Calculated properties

compound & space group & method & result \\
\hline
Y$_{9}$AlGe$_{3}$S$_{21}$ & R3, No. 146 & r²SCAN & electrons per atom (filled shells, Y 4d) 1.7; electrons per atom (filled shells, Al 3p) 1.7; electrons per atom (filled shells, Ge 4s) 1.2; band centre from the valence band top (filled shells, Ge 4s) -9.98 eV; electrons per atom (filled shells, Ge 4p) 2.2; electrons per atom (filled shells, S 3p) 4.7 \\
TbPt2Si & Pnma & r²SCAN & electrons per atom (filled shells, Tb 5d) 2.2; band centre from the Fermi level (filled shells, Tb 5d) -3.34 eV; electrons per atom (filled shells, Pt 5d) 9.0; band centre from the Fermi level (filled shells, Pt 5d) -3.93 eV; electrons per atom (filled shells, Si 3p) 2.9; band centre from the Fermi level (filled shells, Si 3p) -4.42 eV \\
BaAu$_{2}$SbSe$_{4}$ & I222, No. 23 & r2SCAN+rVV10 & electrons per atom (filled shells, Sb 5p) 2.5; electrons per atom (filled shells, Se 4p) 4.7; band centre from the Fermi level (filled shells, Se 4p) -3.24 eV \\
Ag$_{2}$Zn$_{2}$Ga & P4/mbm, No. 127 & r²SCAN & electrons per atom (filled shells, Ga 4p) 2.4; band centre from the Fermi level (filled shells, Ga 4p) -3.46 eV \\
LaAg4In & F-43m & r²SCAN & electrons per atom (filled shells, La 5d) 2.3; band centre from the valence band top (filled shells, La 5d) -2.67 eV; electrons per atom (filled shells, La 4f) 0.2; band centre from the valence band top (filled shells, La 4f) -1.70 eV; electrons per atom (filled shells, Ag 4d) 9.8; band centre from the valence band top (filled shells, Ag 4d) -4.97 eV \\
InSb$_{3}$ & Cmcm, No. 63 & r2SCAN+rVV10 & electrons per atom (filled shells, In 5s) 1.3; band centre from the Fermi level (filled shells, In 5s) -5.19 eV; electrons per atom (filled shells, In 5p) 1.8; electrons per atom (filled shells, Sb 5s) 1.7; band centre from the Fermi level (filled shells, Sb 5s) -9.00 eV; electrons per atom (filled shells, Sb 5p) 3.2 \\
C$_{14}$H$_{14}$Cl$_{2}$N$_{2}$O$_{4}$Zn & C2/c, No. 15 & r2SCAN+rVV10 & electrons per atom (filled shells, C 2p) 2.7; band centre from the valence band top (filled shells, C 2p) -4.68 eV; electrons per atom (filled shells, O 2p) 4.7; band centre from the valence band top (filled shells, O 2p) -3.80 eV; electrons per atom (filled shells, Cl 3p) 5.7; band centre from the valence band top (filled shells, Cl 3p) -1.92 eV \\
Cs$_{2}$Dy$_{2}$NpS$_{6}$ & C2/m, No. 12 & r2SCAN+rVV10 & electrons per atom (filled shells, Cs 5p) 6.0; band centre from the valence band top (filled shells, Cs 5p) -8.12 eV; electrons per atom (filled shells, Dy 5d) 1.8; electrons per atom (filled shells, Np 6d) 2.3; electrons per atom (filled shells, Np 5f) 3.9; band centre from the valence band top (filled shells, Np 5f) -0.54 eV \\
Y$_{2}$Ru$_{2}$In & P4/mbm, No. 127 & r²SCAN & electrons per atom (filled shells, In 5p) 2.2; band centre from the Fermi level (filled shells, In 5p) -2.51 eV \\
Ag$_{2}$BaF$_{8}$Ru & P2/m & r²SCAN & electrons per atom (filled shells, Ag 4d) 9.9; band centre from the valence band top (filled shells, Ag 4d) -1.39 eV; electrons per atom (filled shells, Ba 5p) 5.9; band centre from the valence band top (filled shells, Ba 5p) -11.04 eV; electrons per atom (filled shells, Ru 4d) 5.6; band centre from the valence band top (filled shells, Ru 4d) -3.82 eV \\
Ca5Mg2Zn & Pbam & r²SCAN & electrons per atom (filled shells, Zn 3d) 10; band centre from the Fermi level (filled shells, Zn 3d) -7.06 eV \\
RbNb$_{3}$O$_{6}$(TeO$_{3}$)$_{2}$ & Pbcm, No. 57 & r²SCAN & electrons per atom (filled shells, Rb 4p) 6.0; band centre from the valence band top (filled shells, Rb 4p) -8.46 eV; electrons per atom (filled shells, Nb 4d) 2.5; band centre from the valence band top (filled shells, Nb 4d) -3.51 eV; electrons per atom (filled shells, Te 5s) 1.3; band centre from the valence band top (filled shells, Te 5s) -7.68 eV \\
CoSbTe & P213 & r²SCAN & electrons per atom (filled shells, Co 3d) 8.0; band centre from the valence band top (filled shells, Co 3d) -1.32 eV; electrons per atom (filled shells, Sb 5s) 1.7; band centre from the valence band top (filled shells, Sb 5s) -8.93 eV; electrons per atom (filled shells, Sb 5p) 3.3; band centre from the valence band top (filled shells, Sb 5p) -2.96 eV \\
CsTlCaF$_{6}$ & Imma, No. 74 & r²SCAN & electrons per atom (filled shells, F 2p) 5.7; band centre from the valence band top (filled shells, F 2p) -1.20 eV \\
Rb$_{3}$AgPd$_{2}$F$_{9}$ & P-3m1, No. 164 & r²SCAN & electrons per atom (filled shells, F 2p) 5.7; band centre from the Fermi level (filled shells, F 2p) -4.43 eV \\
NaBa3IrO6 & R-3c & r²SCAN & electrons per atom (filled shells, Ba 5p) 5.8; band centre from the valence band top (filled shells, Ba 5p) -12.00 eV; electrons per atom (filled shells, Ir 5d) 6.3; band centre from the valence band top (filled shells, Ir 5d) -4.36 eV; electrons per atom (filled shells, O 2p) 5.1; band centre from the valence band top (filled shells, O 2p) -3.01 eV \\